r²SCAN+rVV10 shifted to the HSE06 gap gives Li3PaV2Te6 [C2/m] a calculated offset of the absorption onset above the band gap of 0.14 eV, a direct absorption onset at α = 10 μm⁻¹ of 2.23 eV, an α at 589 nm (direct transitions only) of 2.1 per μm and an ideal solar cell efficiency for a 0.5 μm thick absorber with direct absorption only of 19.8 %.